First-principles data

monoclinic La2CuFeO6 (C2/m) was studied in r2SCAN+U, where its energy above hull equals 0.0 meV/atom and its density equals 6.94 g/cm³.
monoclinic TlBi2SbTe2I6 (C2) was studied in r2SCAN+rVV10, where its shear modulus equals 5 GPa and its Young's modulus equals 14 GPa.
orthorhombic KBi3O4I2 (Amm2) was studied in r2SCAN, where its energy above hull equals 17 meV/atom, its cohesive energy equals 3.48 eV/atom, its density equals 7.15 g/cm³ and its formation energy with spin-orbit coupling equals -1.183 eV/atom.
hexagonal La23Mg4Rh7 (P6_3mc) was studied in r2SCAN, where its states at the Fermi level equals 1.02 per eV per atom.
Within r2SCAN+rVV10, Re2SeS3 (P-1) is found to have an elastic constant (C11) of 253 GPa, an elastic constant (C12) of 50.0 GPa, an elastic constant (C13) of 13.4 GPa, an elastic constant (C22) of 251 GPa, an elastic constant (C23) of 13.1 GPa and an elastic constant (C33) of 40.5 GPa.
rhombohedral PdSnS2 (R-3m) was studied in SG4, where its formation energy equals -0.3 eV/atom.
trigonal Pt2ZnAl2 (P-3m1) was studied in r2SCAN, where its resistivity times mean free path along worst axis equals 15.5 ×10⁻¹⁶ Ω m².
Within r2SCAN+D3(BJ), trigonal ZrPt3S8 (P-3m1) is found to have a density of 6.639 g/cm³, a mean distance to the nearest neighbour of 2.430 Å, a lattice constant a of 3.575 Å, a lattice constant c of 21.08 Å and a mean distance from the Zr site to its 6 nearest neighbours of 2.543 Å.
Within r2SCAN+rVV10, monoclinic RbVOBr4 (C2) is found to have a mean electron effective mass of 4.30 m_e.
Within HSE06, monoclinic Li2Sn3SiTe6 (C2/m) is found to have a computed band gap of 0.0 eV.
alpha-Sn (Fd-3m) (at 0.5 GPa) was studied in r2SCAN, where its density of states within about 0.2 eV of the Fermi level equals 0.027 states/eV per atom.
cubic Ba6Sr2RhAu (Fm-3m) was studied in r2SCAN, where its interband ε2 (3 eV) equals 5.4 and its interband ε2 (5 eV) equals 2.0.
Li2Ca2Si5O13 (P-1) was studied in HSE06, where its electronic permittivity equals 2.51, its refractive index equals 1.59, its birefringence equals 0.013, its reflectance below the gap equals 0.051 and its electronic polarisability equals 21.4 Å³ per formula unit.
A Ta interstitial in sulvanite-type copper tantalum telluride was studied in HSE06, where its transition level above valence band (+2/+1) equals 0.42 eV, its transition level below conduction band (+2/+1) equals 1.30 eV, its transition level above valence band (+1/0) equals 1.17 eV, its transition level below conduction band (+1/0) equals 0.54 eV, its transition level above valence band (0/-1) equals 1.53 eV and its transition level below conduction band (0/-1) equals 0.19 eV.
hexagonal Y4SnGeN2 (P-6m2) was studied in r2SCAN, where its shear modulus equals 62.5 GPa, its Young's modulus equals 156 GPa, its Poisson ratio equals 0.25, its density equals 5.96 g/cm³, its hydrostatic bulk modulus equals 104 GPa and its universal anisotropy index equals 0.03.
Within HSE06+D3, tetragonal zirconium silicon sulfide (P4/nmm) is found to have an isotropic shear modulus of 113 GPa, an isotropic Young's modulus of 274 GPa, an isotropic Poisson's ratio of 0.206, an elastic constant C11 of 303 GPa, an elastic constant C12 of 86.1 GPa and an elastic constant C13 of 85.3 GPa.
trigonal SnV2Te3Se3 (P3m1) was studied in rev-vdW-DF2, where its volume equals 25 Å³/atom.
Within r2SCAN+rVV10, monoclinic PtIrS4 (C2/m) is found to have an absorption of a small sphere in water (400 to 700 nm) of 12 μm²/μm³ and an absorption of a small sphere in water (700 to 1350 nm) of 7.8 μm²/μm³.
PbBi6Te10 (R-3m) was studied in r2SCAN+rVV10 shifted to the HSE06 gap, where its refractive index at 589 nm (across c) equals 7.16 and its refractive index at 589 nm (along c) equals 8.05.
Within r2SCAN+rVV10, the (102) facet of orthorhombic KGaSb4 (Pnma) (remark: perhaps lowered by a distortion) is found to have a surface energy of 0.6 J/m2.
Within HSE06, cubic SbRh3 (Pm-3m) (biaxial ε_∥ = -2.4%, (001) plane) (remark: without LO-TO splitting) is found to have a highest zone-center phonon frequency of 266 cm-1.
Within r2SCAN, tetragonal Sc3MgSi (P4/nmm) (remark: the magnetic order is undecided) is found to have a largest atomic moment of 0.17 μB, a magnetisation of 0.00 T, a size of the spin polarisation at Fermi level of 0.00 % and a lead of parallel spins over the best other order of -1 meV per magnetic atom.
Within HSE06, the complex formed by a substitutional P dopant and a substitutional Al dopant in cubic carbon (Fd-3m) is found to have a binding energy (positive if they attract) (Al_C(+1) + P_C(+1) → Al_C–P_C(+2)) of -0.77 eV, a binding energy (positive if they attract) (Al_C(0) + P_C(+1) → Al_C–P_C(+1)) of -0.83 eV, a binding energy (positive if they attract) (Al_C(-1) + P_C(+1) → Al_C–P_C(0)) of -0.60 eV and a binding energy (positive if they attract) (Al_C(-1) + P_C(0) + e⁻ → Al_C–P_C(-2)) of -1.05 eV.
Within r2SCAN, tetragonal Y5RuIn4 (P4/mmm) is found to have a bulk modulus of 69 GPa.
Within r2SCAN, tetragonal RhAu2Zn5 (I4/mmm) is found to have a plasma frequency of 6.63 eV, a rms Fermi velocity of 9.82 ×10⁵ m/s, a resistivity times mean free path of 11.4 ×10⁻¹⁶ Ω m², a lowest plasma frequency of 5.17 eV, a highest plasma frequency of 7.25 eV and a resistivity times mean free path along best axis of 9.60 ×10⁻¹⁶ Ω m².
Within r2SCAN, tetragonal Sr2Ag3InGa4 (P-4m2) is found to have a resistivity times mean free path along worst axis of 26.2 ×10⁻¹⁶ Ω m².
Si on the N site in gamma-silicon nitride (Fd-3m) was studied in r2SCAN with HSE06 band edges, where its zero phonon line (hole capture at charge -1) equals 3.66 eV, its relaxation energy (hole capture at charge -1) equals 0.71 eV, its mean phonon energy (hole capture at charge -1) equals 90 meV, its lower bound on the Huang Rhys factor (hole capture at charge -1) equals 7.9, its classical barrier to nonradiative capture (hole capture at charge -1) equals 3.07 eV and its emission peak if radiative (hole capture at charge -1) equals 2.95 eV.
Within r2SCAN, monoclinic AgPd2F6 (C2/m) is found to have a magnetisation of 0.077 T.
Within r2SCAN, topaz (Al2SiO4F2) is found to have an electrons per atom (filled shells, F 2p) of 5.7 and a band centre from the valence band top (filled shells, F 2p) of -3.96 eV.
Within Eliashberg theory (on r2SCAN's linear response, with PBEsol's spin-orbit correction), cubic La3PbO (Pm-3m) is found to have a Sommerfeld coefficient γ in r2SCAN, with any correction for spin-orbit coupling of 17.30 mJ/(mol K²), a superconducting temperature by anisotropic Eliashberg theory in r2SCAN, with any correction for spin-orbit coupling of 3.3 K, an electron-phonon coupling λ of 0.71, a superconducting temperature by isotropic Eliashberg theory of 3.2 K, a spread of the superconducting gap over the Fermi surface in r2SCAN, with any correction for spin-orbit coupling of 20 % and a London penetration depth without defects of 56.5 nm.
Within r2SCAN+U, RbSn2MoF8 (P-1) is found to have a mean electron effective mass of 0.88 m_e.
monoclinic CdTcO4Cl (C2/m) was studied in HSE06, where its computed band gap equals 3.5 eV.